We ran DFT-HSE06 on ordered BaCaSi0.5Ge0.5O4 (Pm) and found that its mean distance from the O site to its first shell of neighbours is 1.696 Å.